r2SCAN with the coupling to phonons gives Sr2ZnGeSi2 (Pmm2) (spin-orbit: if heavy) a Sommerfeld coefficient γ in r2SCAN, with any correction for spin-orbit coupling of 7.54 mJ/(mol K²).
r2SCAN with the coupling to phonons gives Y3CN (Imm2) (spin-orbit: if heavy) a Sommerfeld coefficient γ in r2SCAN, with any correction for spin-orbit coupling of 4.65 mJ/(mol K²).
Eliashberg theory (on r2SCAN's linear response, with PBEsol's spin-orbit correction) gives KAuSn (C2/m) a Sommerfeld coefficient γ in r2SCAN, with any correction for spin-orbit coupling of 3.83 mJ/(mol K²), a superconducting temperature by anisotropic Eliashberg theory in r2SCAN, with any correction for spin-orbit coupling of 0.6 K, an electron-phonon coupling λ of 0.50, a superconducting temperature by isotropic Eliashberg theory of 0.5 K, a London penetration depth without defects in r2SCAN, with any correction for spin-orbit coupling of 72 nm and a coherence length without defects in r2SCAN, with any correction for spin-orbit coupling of 1064 nm.
r2SCAN with the coupling to phonons gives B2 RuGa a Sommerfeld coefficient γ in r2SCAN, with any correction for spin-orbit coupling of 6.21 mJ/(mol K²).
Eliashberg theory (on r2SCAN's linear response, with PBEsol's spin-orbit correction) gives Ta5W4 (I4/mmm) a Sommerfeld coefficient γ in r2SCAN, with any correction for spin-orbit coupling of 22.28 mJ/(mol K²), a superconducting temperature by anisotropic Eliashberg theory in r2SCAN, with any correction for spin-orbit coupling of 0.4 K, an electron-phonon coupling λ of 0.412, a superconducting temperature by isotropic Eliashberg theory in r2SCAN, with any correction for spin-orbit coupling of 0.3 K, a London penetration depth without defects in r2SCAN, with any correction for spin-orbit coupling of 41 nm and a coherence length without defects in r2SCAN, with any correction for spin-orbit coupling of 1643 nm.
r2SCAN with the coupling to phonons gives MgZr3N (Pm-3m) a Sommerfeld coefficient γ in r2SCAN, with any correction for spin-orbit coupling of 7.36 mJ/(mol K²).